Simulation summary

| crystal | symmetry | system | method | result |
|---|---|---|---|---|
| anti-Ruddlesden-Popper Ca4Sb2O(101) surface | #139 | CaO termination above Ca, from the bulk band edges | hybrid DFT (HSE06) | surface IP 2.63 eV |
| orthorhombic ZnScY3 | #63 | - | DFT (r2SCAN) | avg. Bader vol. (Y) 24.9 Å3; avg. Bader vol. (Sc) 26.1 Å3; avg. Bader vol. (Zn) 31.1 Å3 |